Simulation summary

At the r2SCAN level, L12 InPt3 (remark: without LO-TO splitting) shows a top zone-centre optical mode of 182 1/cm.

According to r²SCAN+rVV10, TaK7As4 (Pmn21, #31) (remark: without LO-TO splitting) has a top zone-centre optical mode of 244 1/cm.

At the SevenNet-0 (machine-learned potential) level, SrIrCo (Imma) (remark: without LO-TO splitting) shows a top zone-centre optical mode of 179 1/cm.

At the r²SCAN+rVV10 level, K3CuS2 (R-3c) (remark: without LO-TO splitting) shows a top zone-centre optical mode of 418 1/cm.